{"compound": "BaAu2SnGe", "space_group": "P4/nmm", "method": "DFT-r2SCAN", "energy above hull (E_hull) [meV/atom]": 7, "energy of cohesion [eV/atom]": 3.78, "N(EF) [per eV per atom]": 0.45, "γ_band [mJ/(mol K²)]": 5.25, "volumetric mass density [g/cm^3]": 9.76, "energy of formation including the spin-orbit interaction [eV/atom]": -0.592}
{"compound": "Fe4CrTa", "space_group": "P-3m1, #164", "method": "DFT-r2SCAN", "energy above hull (E_hull) [meV/atom]": 124, "energy of cohesion [eV/atom]": 4.94, "N(EF) [per eV per atom]": 0.81, "γ_band [mJ/(mol K²)]": 11.52, "volumetric mass density [g/cm^3]": 9.57, "energy of formation including the spin-orbit interaction [eV/atom]": 0.078}